Computed values

La1 Sn2 Sr1 [P4/mmm, tetragonal] was studied in r²SCAN, where its absorption cross section per unit volume of a small sphere in water from 400 to 700 nm equals 16 μm²/μm³ and its absorption cross section per unit volume of a small sphere in water from 700 to 1350 nm equals 6.0 μm²/μm³.
Within r²SCAN, Au3 Ga2 Rb1 [Pnma, orthorhombic] is found to have an absorption cross section per unit volume of a small sphere in water from 400 to 700 nm of 20 μm²/μm³ and an absorption cross section per unit volume of a small sphere in water from 700 to 1350 nm of 5.3 μm²/μm³.
Within r2SCAN+rVV10, Cs2 Ge1 Na1 Sb2 [Ibam, orthorhombic] is found to have an absorption cross section per unit volume of a small sphere in water from 400 to 700 nm of 11 μm²/μm³ and an absorption cross section per unit volume of a small sphere in water from 700 to 1350 nm of 3.1 μm²/μm³.
Within r²SCAN, Al4 Ba1 Ca1 [P-3m1, trigonal] is found to have an absorption cross section per unit volume of a small sphere in water from 400 to 700 nm of 16 μm²/μm³ and an absorption cross section per unit volume of a small sphere in water from 700 to 1350 nm of 4.6 μm²/μm³.
As3 La4 Se1 [I4/mmm, tetragonal] was studied in r2SCAN+rVV10, where its absorption cross section per unit volume of a small sphere in water from 400 to 700 nm equals 9.8 μm²/μm³ and its absorption cross section per unit volume of a small sphere in water from 700 to 1350 nm equals 6.5 μm²/μm³.
Ba1 Ni6 P2 [P4/mmm, tetragonal] was studied in r²SCAN, where its absorption cross section per unit volume of a small sphere in water from 400 to 700 nm equals 24 μm²/μm³ and its absorption cross section per unit volume of a small sphere in water from 700 to 1350 nm equals 5.5 μm²/μm³.
Within r²SCAN, KPtGe2 [Cmcm] is found to have an absorption cross section per unit volume of a small sphere in water from 400 to 700 nm of 23 μm²/μm³ and an absorption cross section per unit volume of a small sphere in water from 700 to 1350 nm of 7.4 μm²/μm³.
Within r²SCAN, Au1 Pd3 Sb1 [C2/c, monoclinic] is found to have an absorption cross section per unit volume of a small sphere in water from 400 to 700 nm of 21 μm²/μm³ and an absorption cross section per unit volume of a small sphere in water from 700 to 1350 nm of 5.5 μm²/μm³.
Within r²SCAN, Ba1 Cd2 [Imma, orthorhombic] is found to have an absorption cross section per unit volume of a small sphere in water from 400 to 700 nm of 24 μm²/μm³ and an absorption cross section per unit volume of a small sphere in water from 700 to 1350 nm of 6.4 μm²/μm³.
Ba2Pd3Cu [R-3m] was studied in r²SCAN, where its absorption cross section per unit volume of a small sphere in water from 400 to 700 nm equals 15 μm²/μm³ and its absorption cross section per unit volume of a small sphere in water from 700 to 1350 nm equals 6.1 μm²/μm³.
Within r²SCAN, Ga1 Nb1 Rh1 Ru1 [F-43m, cubic] is found to have an absorption cross section per unit volume of a small sphere in water from 400 to 700 nm of 5.3 μm²/μm³ and an absorption cross section per unit volume of a small sphere in water from 700 to 1350 nm of 3.4 μm²/μm³.
Within r²SCAN, F12 K2 Sc1 Zn3 [R-3m, rhombohedral] is found to have an absorption cross section per unit volume of a small sphere in water from 400 to 700 nm of 3.7 μm²/μm³ and an absorption cross section per unit volume of a small sphere in water from 700 to 1350 nm of 6.5 μm²/μm³.
Ni2 Pt1 Se4 [P-1, triclinic] was studied in r²SCAN, where its absorption cross section per unit volume of a small sphere in water from 400 to 700 nm equals 21 μm²/μm³ and its absorption cross section per unit volume of a small sphere in water from 700 to 1350 nm equals 5.8 μm²/μm³.
Cu1 Pd3 Y3 [Imm2, orthorhombic] was studied in r²SCAN, where its absorption cross section per unit volume of a small sphere in water from 400 to 700 nm equals 20 μm²/μm³ and its absorption cross section per unit volume of a small sphere in water from 700 to 1350 nm equals 6.0 μm²/μm³.
Ag1 Ca6 Zn5 [Cmmm, orthorhombic] was studied in r²SCAN, where its absorption cross section per unit volume of a small sphere in water from 400 to 700 nm equals 36 μm²/μm³ and its absorption cross section per unit volume of a small sphere in water from 700 to 1350 nm equals 4.8 μm²/μm³.
Ag1 Ru2 Y3 [P4/mmm, tetragonal] was studied in r²SCAN, where its absorption cross section per unit volume of a small sphere in water from 400 to 700 nm equals 21 μm²/μm³ and its absorption cross section per unit volume of a small sphere in water from 700 to 1350 nm equals 6.2 μm²/μm³.
Within r²SCAN, Ca3 Ga4 Pd2 [C2/m, monoclinic] is found to have an absorption cross section per unit volume of a small sphere in water from 400 to 700 nm of 25 μm²/μm³ and an absorption cross section per unit volume of a small sphere in water from 700 to 1350 nm of 5.2 μm²/μm³.
Within r²SCAN, C2 Hf4 Te1 [R-3m, rhombohedral] is found to have an absorption cross section per unit volume of a small sphere in water from 400 to 700 nm of 18 μm²/μm³ and an absorption cross section per unit volume of a small sphere in water from 700 to 1350 nm of 5.0 μm²/μm³.
Within r2SCAN+rVV10, Y6As5Te [C2/m] is found to have an absorption cross section per unit volume of a small sphere in water from 400 to 700 nm of 10 μm²/μm³ and an absorption cross section per unit volume of a small sphere in water from 700 to 1350 nm of 3.1 μm²/μm³.
Within r²SCAN, Sr2Ga3Ge [Fmmm] is found to have an absorption cross section per unit volume of a small sphere in water from 400 to 700 nm of 12 μm²/μm³ and an absorption cross section per unit volume of a small sphere in water from 700 to 1350 nm of 5.5 μm²/μm³.
Ag2 Mg8 Ru1 [C2/m, monoclinic] was studied in r²SCAN, where its absorption cross section per unit volume of a small sphere in water from 400 to 700 nm equals 15 μm²/μm³ and its absorption cross section per unit volume of a small sphere in water from 700 to 1350 nm equals 3.8 μm²/μm³.
Pt2 Te1 [C2/m, monoclinic] was studied in r²SCAN, where its absorption cross section per unit volume of a small sphere in water from 400 to 700 nm equals 14 μm²/μm³ and its absorption cross section per unit volume of a small sphere in water from 700 to 1350 nm equals 3.6 μm²/μm³.
Cu2 F6 Ge1 [P42/mnm, tetragonal] was studied in r²SCAN, where its absorption cross section per unit volume of a small sphere in water from 400 to 700 nm equals 6.3 μm²/μm³ and its absorption cross section per unit volume of a small sphere in water from 700 to 1350 nm equals 3.0 μm²/μm³.
Within r²SCAN, SrIn2Ge [P21/m] is found to have an absorption cross section per unit volume of a small sphere in water from 400 to 700 nm of 15 μm²/μm³ and an absorption cross section per unit volume of a small sphere in water from 700 to 1350 nm of 4.5 μm²/μm³.